Simulation summary

LaCe2UO8 in Pmmm, no. 47
functional: r²SCAN+U
net magnetic moment: 0.00 μB/atom